We ran HSE06+SOC on free holes in fcc lanthanum trihydride and found that its Seebeck coefficient at 600 K (doping 1e+18 per cm³) is 43 μV/K, its Seebeck coefficient at 600 K (doping 1e+19 per cm³) is 159 μV/K and its Seebeck coefficient at 600 K (doping 1e+20 per cm³) is 74 μV/K.

We ran r2SCAN+SOC on holes in AgMgRhF6 (P-31c) (remark: The holes are so heavy that they may hop rather than move in bands, which the calculation assumes) and found that its Seebeck coefficient at 600 K (doping 1e+18 per cm³) is 838 μV/K, its Seebeck coefficient at 600 K (doping 1e+19 per cm³) is 640 μV/K, its Seebeck coefficient at 600 K (doping 1e+20 per cm³) is 442 μV/K and its Seebeck coefficient at 600 K (doping 1e+21 per cm³) is 244 μV/K.